| Compound | Space group | System | Theory | Result |
|---|---|---|---|---|
| Dy$_2$O$_2$(SO$_4$) (dysprosium oxysulfate) | C2/c | free holes | DFT-HSE06 | thermoelectric power at 300 K and a carrier density of 1e+18 cm⁻³ 774 uV/K; thermoelectric power at 300 K and a carrier density of 1e+19 cm⁻³ 576 uV/K; thermoelectric power at 300 K and a carrier density of 1e+20 cm⁻³ 377 uV/K; thermoelectric power at 300 K and a carrier density of 1e+21 cm⁻³ 182 uV/K |
| WSc$_2$N$_4$ | P$\bar{6}$m2 | - | DFT-r2SCAN | heat of formation -1.09 eV per atom |
| C$_{10}$H$_6$CdN$_{12}$ | I4$_1$/amd | - | r2SCAN+rVV10 | electric field gradient V$_{zz}$ at Cd 9.60 ×10²¹ V/m²; cadmium electric field gradient (EFG) asymmetry parameter 0.00 |
| HfCa$_6$S$_8$ | Fm$\bar{3}$m | - | DFT-r2SCAN | rigidity modulus 37.8 GPa; Young's modulus of elasticity 92.3 GPa; lateral contraction ratio ν 0.22; mass per unit volume 3.11 g/cm^3; inverse volume compressibility 55.1 GPa; universal anisotropy index A^U 0.18 |